Computed values

Formula & Symmetry & Functional & Total magnetic moment [μB/formula unit] \\
\hline
HfNBr & Pmmn & r²SCAN+D4 & 0.00 \\
Na₂MgGeO₄ & Pc & r2SCAN meta-GGA & 0.00 \\
KEu4S5 & C2/m & r²SCAN+rVV10 & 27.0 \\
LaPtGe & P6₃/mmc & r2SCAN meta-GGA & 0.00 \\